Crystal & Symmetry & Functional & Remark & Result \\
\hline
trigonal BaRuFeO6 & P312 & PBEsol+SOC & doubtful & magnetic moment per formula unit 0.11 μB \\
Cu2MnZrF8 & I-4 & PBE+U & another spin order may be lower & net magnetic moment per formula unit 5.00 μB \\
tetragonal Zr4Ti3Mn5V4 & I4mm & N12 & - & total spin moment 0.00 μB per formula unit \\
Cs2Sc3O2N2 & P21/m & r2SCAN & - & magnetic moment 0.00 μB per formula unit \\
trigonal BaSn2AsN & P3m1 & r2SCAN & - & total magnetic moment per formula unit 0.00 μB \\
SnNbO3 & P2/c & r2SCAN+rVV10 & - & net moment 0.00 μB per formula unit \\
rhombohedral Ni2CrTaO6 & R3 & AM05 & another spin order may be lower & magnetic moment 3.0 μB per formula unit \\
tetragonal LiAl(BH4)4 & I-4 & r2SCAN+rVV10 & - & magnetic moment 0.00 μB per formula unit \\